Simulation summary

With r2SCAN+rVV10 and r2SCAN, we obtain for SrTeSe2 in #31 a centre of the most intense infrared absorption band of 152 1/cm, an I_IR of the strongest band of 446 km/mol, a total intensity of the IR-active modes of 895 km/mol and a largest ω_LO among the polar modes of 210 1/cm. Calculations on La2IrO5 in #87 with r2SCAN and PBEsol+U yield a centre of the most intense infrared absorption band of 604 1/cm, an I_IR of the strongest band of 2293 km/mol, a total intensity of the IR-active modes of 8712 km/mol and a largest ω_LO among the polar modes of 678 1/cm. Calculations on Sr5SeS4 in #12 with r2SCAN+rVV10 and r2SCAN yield a centre of the most intense infrared absorption band of 188 1/cm, an I_IR of the strongest band of 822 km/mol, a total intensity of the IR-active modes of 3181 km/mol and a largest ω_LO among the polar modes of 282 1/cm. With r2SCAN, we obtain for Ga5P3Se3 in #25 a centre of the most intense infrared absorption band of 357 1/cm, an I_IR of the strongest band of 638 km/mol, a total intensity of the IR-active modes of 2870 km/mol and a largest ω_LO among the polar modes of 393 1/cm. Calculations on Ag2BeSiTe4 in #82 with r2SCAN+rVV10 and r2SCAN yield a centre of the most intense infrared absorption band of 438 1/cm, an I_IR of the strongest band of 671 km/mol, a total intensity of the IR-active modes of 1727 km/mol and a largest ω_LO among the polar modes of 448 1/cm. Calculations on iron trigallide in #136 with r2SCAN yield a centre of the most intense infrared absorption band of 309 1/cm, an I_IR of the strongest band of 850 km/mol, a total intensity of the IR-active modes of 3567 km/mol and a largest ω_LO among the polar modes of 380 1/cm. Calculations on LaVN3 in #1 with r2SCAN yield a centre of the most intense infrared absorption band of 647 1/cm, an I_IR of the strongest band of 1245 km/mol, a total intensity of the IR-active modes of 8447 km/mol and a largest ω_LO among the polar modes of 957 1/cm. With r2SCAN and HSE06, we obtain for Ca6CoN5 in #193 a centre of the most intense infrared absorption band of 656 1/cm, an I_IR of the strongest band of 2548 km/mol, a total intensity of the IR-active modes of 10065 km/mol and a largest ω_LO among the polar modes of 714 1/cm. Calculations on YBiO3 in #15 with r2SCAN yield a centre of the most intense infrared absorption band of 399 1/cm, an I_IR of the strongest band of 598 km/mol, a total intensity of the IR-active modes of 4226 km/mol and a largest ω_LO among the polar modes of 614 1/cm. Calculations on BaCuF4 in Cmc21 with r2SCAN and HSE06 yield a centre of the most intense infrared absorption band of 166 1/cm, an I_IR of the strongest band of 285 km/mol, a total intensity of the IR-active modes of 1255 km/mol and a largest ω_LO among the polar modes of 566 1/cm. With r2SCAN+U and HSE06, we obtain for MgMnF5 in #2 a centre of the most intense infrared absorption band of 611 1/cm, an I_IR of the strongest band of 496 km/mol, a total intensity of the IR-active modes of 2252 km/mol and a largest ω_LO among the polar modes of 760 1/cm. Calculations on Sr3Al2As4 in #15 with r2SCAN+rVV10 and r2SCAN yield a centre of the most intense infrared absorption band of 302 1/cm, an I_IR of the strongest band of 647 km/mol, a total intensity of the IR-active modes of 3060 km/mol and a largest ω_LO among the polar modes of 351 1/cm.